Simulation summary

Compound, Functional, Remark, Diffusion activation energy Q_solute [eV]
Ga in the Ag matrix at −1.5 GPa and a temperature of 415 °C, PBEsol energies in the five-frequency model, positive pressure is hydrostatic tension, 1.70